DFT results

r2SCAN predicts that Ca3 Cd1 O4 (Pmmn) has a r2SCAN-BTE phonon thermal conductivity at 300 K, maximised over all directions of 24.60 W/mK.

r2SCAN predicts that Al1 Cu1 S1 Te1 (Cc) has a r2SCAN-BTE phonon thermal conductivity at 300 K, maximised over all directions of 7.98 W/mK.